Calculated properties

DD-RSH-CAM with spin-orbit coupling gives Dion–Jacobson layered perovskite CsLaNb₂O₇ a theoretical excess of the least direct gap over the band gap by DD-RSH-CAM of 0.23 eV.
DD-RSH-CAM with spin-orbit coupling predicts that Cu₂MgZrO₄ (P2/m) has a theoretical excess of the least direct gap over the band gap by DD-RSH-CAM of 0.00 eV.
DD-RSH-CAM predicts that Si₂P₂H₇ (P1̄) has a theoretical excess of the least direct gap over the band gap by DD-RSH-CAM of 0.41 eV.
DD-RSH-CAM with spin-orbit coupling gives bixbyite In₂O₃ a theoretical excess of the least direct gap over the band gap by DD-RSH-CAM of 0.00 eV.
DD-RSH-CAM with spin-orbit coupling predicts that K₂ZnSe₂ (Ibam) has a theoretical excess of the least direct gap over the band gap by DD-RSH-CAM of 0.00 eV.
DD-RSH-CAM with spin-orbit coupling predicts that Ag2Al2Te3Se (C2) has a theoretical excess of the least direct gap over the band gap by DD-RSH-CAM of 0.00 eV.
DD-RSH-CAM with spin-orbit coupling gives Zn₄B₆O₁₃ (I4̄3m) a theoretical excess of the least direct gap over the band gap by DD-RSH-CAM of 0.20 eV.